Calculated properties

Within r2SCAN meta-GGA, Sr2ZnSe3O9 (P-1) is found to have an elastic constant (C44) of 26.0 GPa, an elastic constant (C55) of 30.4 GPa, an elastic constant (C66) of 24.9 GPa, an elastic constant (C14) of 4.8 GPa, an elastic constant (C15) of -4.6 GPa and an elastic constant (C16) of -0.3 GPa.

Within r2SCAN meta-GGA, Cu3Ti-type SnCu3 is found to have an elastic constant (C44) of 36.3 GPa, an elastic constant (C55) of 56.6 GPa and an elastic constant (C66) of 62.8 GPa.

Within r2SCAN+rVV10, C6N2Se2S2Cl2 (P21/c) is found to have an elastic constant (C44) of 7.6 GPa, an elastic constant (C55) of 5.7 GPa, an elastic constant (C66) of 20.4 GPa, an elastic constant (C15) of 1.8 GPa, an elastic constant (C25) of 1.4 GPa and an elastic constant (C35) of -2.9 GPa.

Within r2SCAN meta-GGA, FeIr3 (Cmmm) is found to have an elastic constant (C44) of 225 GPa, an elastic constant (C55) of 114 GPa and an elastic constant (C66) of 227 GPa.

Ga2IrLa6 (Amm2) was studied in r2SCAN meta-GGA, where its elastic constant (C44) equals 15.1 GPa, its elastic constant (C55) equals 20.0 GPa and its elastic constant (C66) equals 22.1 GPa.

C8H16O5Sn (C2/c) was studied in r2SCAN+rVV10, where its elastic constant (C11) equals 26.0 GPa, its elastic constant (C12) equals 11.6 GPa, its elastic constant (C13) equals 16.8 GPa, its elastic constant (C22) equals 37.7 GPa, its elastic constant (C23) equals 22.3 GPa and its elastic constant (C33) equals 50.6 GPa.

Within r2SCAN meta-GGA, Sc5Ir6Ga (Immm) is found to have an elastic constant (C11) of 313 GPa, an elastic constant (C12) of 137 GPa, an elastic constant (C13) of 120 GPa, an elastic constant (C22) of 293 GPa, an elastic constant (C23) of 135 GPa and an elastic constant (C33) of 316 GPa.

Within r2SCAN+rVV10, ordered Mg0.25Hg0.75Se (P-43m) is found to have an elastic constant (C11) of 61.9 GPa, an elastic constant (C12) of 47.5 GPa and an elastic constant (C44) of 20.2 GPa.

Within r2SCAN meta-GGA, palmierite-type V2Ba3O8 is found to have an elastic constant (C11) of 113 GPa, an elastic constant (C12) of 53.0 GPa, an elastic constant (C13) of 56.4 GPa, an elastic constant (C33) of 166 GPa, an elastic constant (C44) of 37.0 GPa and an elastic constant (C14) of -5.3 GPa.

Within r2SCAN meta-GGA, Zr2Pr2O7 (Fd-3m) is found to have an elastic constant (C11) of 293 GPa, an elastic constant (C12) of 115 GPa and an elastic constant (C44) of 95.3 GPa.

Mo2Nb2Ti5 (C2/m) was studied in r2SCAN meta-GGA, where its elastic constant (C11) equals 209 GPa, its elastic constant (C12) equals 104 GPa, its elastic constant (C13) equals 107 GPa, its elastic constant (C22) equals 221 GPa, its elastic constant (C23) equals 119 GPa and its elastic constant (C33) equals 221 GPa.

Within r2SCAN+rVV10, C6H6MnO6S (Pnma) is found to have an elastic constant (C44) of 15.9 GPa, an elastic constant (C55) of 11.2 GPa and an elastic constant (C66) of 5.0 GPa.

Within r2SCAN meta-GGA, Cu4Sr2GeP3 (P-4m2) is found to have an elastic constant (C11) of 142 GPa, an elastic constant (C12) of 56.5 GPa, an elastic constant (C13) of 69.6 GPa, an elastic constant (C33) of 142 GPa and an elastic constant (C66) of 49.7 GPa.

Within r2SCAN+rVV10, La4PTeS2 (P2/m) is found to have an elastic constant (C11) of 128 GPa, an elastic constant (C12) of 40.2 GPa, an elastic constant (C13) of 58.4 GPa, an elastic constant (C22) of 131 GPa, an elastic constant (C23) of 58.6 GPa and an elastic constant (C33) of 110 GPa.

Within r2SCAN meta-GGA, HgCd(SCN)4 (I-4) is found to have an elastic constant (C11) of 25.3 GPa, an elastic constant (C12) of 9.0 GPa, an elastic constant (C13) of 5.6 GPa, an elastic constant (C33) of 7.7 GPa, an elastic constant (C44) of 4.7 GPa and an elastic constant (C66) of 2.7 GPa.

Y2ON (C2/c) was studied in r2SCAN meta-GGA, where its elastic constant (C11) equals 311 GPa, its elastic constant (C12) equals 107 GPa, its elastic constant (C13) equals 75.8 GPa, its elastic constant (C22) equals 316 GPa, its elastic constant (C23) equals 75.9 GPa and its elastic constant (C33) equals 337 GPa.